{"compound": "Sc3Pd2Ga9", "space_group": "Immm", "method": "r2SCAN meta-GGA", "Im ε_inter at ħω = 3 eV": 18, "Im ε_inter at ħω = 5 eV": 9.7}
{"compound": "SrMgPd5P2", "space_group": "P4/mmm", "method": "r2SCAN meta-GGA", "Im ε_inter at ħω = 3 eV": 8.4, "Im ε_inter at ħω = 5 eV": 5.0}
{"compound": "ErHg", "space_group": "Pm-3m", "method": "r2SCAN meta-GGA", "Im ε_inter at ħω = 3 eV": 13, "Im ε_inter at ħω = 5 eV": 4.7}
{"compound": "Ti4NbN5", "space_group": "C2/m", "method": "r2SCAN meta-GGA", "Im ε_inter at ħω = 3 eV": 2.1, "Im ε_inter at ħω = 5 eV": 5.4}